Computed values

We ran TASK on CdO5Ti2 (Cmcm) and found that its computed Eg^dir − Eg (TASK) is 0.10 eV. We ran TASK on Si6As8Se3 (P3m1) and found that its computed Eg^dir − Eg (TASK) is 0.41 eV. When Cd2CuGaSe4 (I-42m) is calculated with TASK, the computed Eg^dir − Eg (TASK) is 0.00 eV. We ran TASK on Mg2O3Zn (Immm) and found that its computed Eg^dir − Eg (TASK) is 0.79 eV. We ran TASK on AsO5Ta (P2_12_12_1) and found that its computed Eg^dir − Eg (TASK) is 0.03 eV.